formula; symmetry; theory; cell volume V [Å³]; number of atoms in the cell
BaSrCuH₅; Ama2; r²SCAN+rVV10; 476.2; 32